First-principles data

mBEEF gives KNaTl2I4 (P2/m) (remark: doubtful) a mean electron effective mass of 0.70 m_e.